Simulation summary

Formula  Space group  Method  Result
rhombohedral SrCuZnAl intermetallic  R3m  r²SCAN  3d-projected electron count per Cu site in the occupied bands 9.8; centre of gravity of the occupied Cu 3d states with respect to the Fermi energy -3.48 eV; 3d-projected electron count per Zn site in the occupied bands 10; centre of gravity of the occupied Zn 3d states with respect to the Fermi energy -7.75 eV; 3p-projected electron count per Al site in the occupied bands 3.4; centre of gravity of the occupied Al 3p states with respect to the Fermi energy -2.55 eV
orthorhombic LaRuGa intermetallic  Pnma  r²SCAN  5d-projected electron count per La site in the occupied bands 2.3; centre of gravity of the occupied La 5d states with respect to the Fermi energy -2.31 eV; 4f-projected electron count per La site in the occupied bands 0.2; centre of gravity of the occupied La 4f states with respect to the Fermi energy -1.48 eV; 4d-projected electron count per Ru site in the occupied bands 7.4; centre of gravity of the occupied Ru 4d states with respect to the Fermi energy -1.87 eV
hexagonal YZrIr intermetallic  P$\bar{6}$2m  r²SCAN  4d-projected electron count per Y site in the occupied bands 2.0; centre of gravity of the occupied Y 4d states with respect to the Fermi energy -2.14 eV; 4d-projected electron count per Zr site in the occupied bands 3.1; centre of gravity of the occupied Zr 4d states with respect to the Fermi energy -2.13 eV; 5d-projected electron count per Ir site in the occupied bands 8.0; centre of gravity of the occupied Ir 5d states with respect to the Fermi energy -2.91 eV
triclinic Rb$_{2}$UO$_{2}$Cl$_{4}$·2H$_{2}$O  P$\bar{1}$  r²SCAN  4p-projected electron count per Rb site in the occupied bands 6.0; barycentre of the filled part of the Rb 4p band referenced to the valence band edge E$_{v}$ -7.87 eV; 6d-projected electron count per U site in the occupied bands 1.8; barycentre of the filled part of the U 6d band referenced to the valence band edge E$_{v}$ -2.57 eV; 5f-projected electron count per U site in the occupied bands 2.7; barycentre of the filled part of the U 5f band referenced to the valence band edge E$_{v}$ -1.53 eV
tetragonal Cu$_{2}$AgZn$_{3}$ intermetallic  P4/mmm  r²SCAN  3d-projected electron count per Cu site in the occupied bands 9.8; centre of gravity of the occupied Cu 3d states with respect to the Fermi energy -3.43 eV; 4d-projected electron count per Ag site in the occupied bands 9.9; centre of gravity of the occupied Ag 4d states with respect to the Fermi energy -5.40 eV; 3d-projected electron count per Zn site in the occupied bands 10; centre of gravity of the occupied Zn 3d states with respect to the Fermi energy -7.78 eV
tetragonal silver manganese indium sulfide (AgMn$_{2}$InS$_{4}$)  I$\bar{4}$2m  r²SCAN  4d-projected electron count per Ag site in the occupied bands 9.8; barycentre of the filled part of the Ag 4d band referenced to the valence band edge E$_{v}$ -2.74 eV; 3d-projected electron count per Mn site in the occupied bands 5.3; barycentre of the filled part of the Mn 3d band referenced to the valence band edge E$_{v}$ -2.28 eV; 5s-projected electron count per In site in the occupied bands 0.9; barycentre of the filled part of the In 5s band referenced to the valence band edge E$_{v}$ -6.80 eV
scheelite-type ThGeO$_{4}$  -  r²SCAN  6d-projected electron count per Th site in the occupied bands 1.3; barycentre of the filled part of the Th 6d band referenced to the valence band edge E$_{v}$ -2.89 eV; 5f-projected electron count per Th site in the occupied bands 0.6; barycentre of the filled part of the Th 5f band referenced to the valence band edge E$_{v}$ -1.78 eV; 4s-projected electron count per Ge site in the occupied bands 0.6; barycentre of the filled part of the Ge 4s band referenced to the valence band edge E$_{v}$ -6.56 eV
triclinic C$_{14}$H$_{11}$N$_{2}$O$_{11}$Tb  P$\bar{1}$  r2SCAN+rVV10  2p-projected electron count per C site in the occupied bands 2.5; barycentre of the filled part of the C 2p band referenced to the valence band edge E$_{v}$ -5.04 eV; 2p-projected electron count per O site in the occupied bands 4.8; barycentre of the filled part of the O 2p band referenced to the valence band edge E$_{v}$ -3.06 eV
orthorhombic KH$_{3}$Se$_{2}$O$_{6}$  Pbcn  r2SCAN+rVV10  2p-projected electron count per O site in the occupied bands 4.9; barycentre of the filled part of the O 2p band referenced to the valence band edge E$_{v}$ -2.55 eV
orthorhombic Na$_{2}$BeGe$_{2}$O$_{6}$  Fdd2  r²SCAN  4s-projected electron count per Ge site in the occupied bands 0.5; barycentre of the filled part of the Ge 4s band referenced to the valence band edge E$_{v}$ -6.98 eV; 4p-projected electron count per Ge site in the occupied bands 1.0; barycentre of the filled part of the Ge 4p band referenced to the valence band edge E$_{v}$ -3.77 eV; 2p-projected electron count per O site in the occupied bands 5.1; barycentre of the filled part of the O 2p band referenced to the valence band edge E$_{v}$ -1.98 eV
monoclinic rubidium barium cadmium selenide (Rb$_{2}$BaCd$_{2}$Se$_{4}$)  C2/m  r2SCAN+rVV10  4p-projected electron count per Rb site in the occupied bands 6.0; barycentre of the filled part of the Rb 4p band referenced to the valence band edge E$_{v}$ -10.77 eV; 5p-projected electron count per Ba site in the occupied bands 6.0; barycentre of the filled part of the Ba 5p band referenced to the valence band edge E$_{v}$ -12.17 eV; 4d-projected electron count per Cd site in the occupied bands 10; barycentre of the filled part of the Cd 4d band referenced to the valence band edge E$_{v}$ -8.17 eV
orthorhombic Ca$_{5}$Mg$_{2}$Ni$_{2}$ intermetallic  Cmce  r²SCAN  3d-projected electron count per Ni site in the occupied bands 9.1; centre of gravity of the occupied Ni 3d states with respect to the Fermi energy -1.47 eV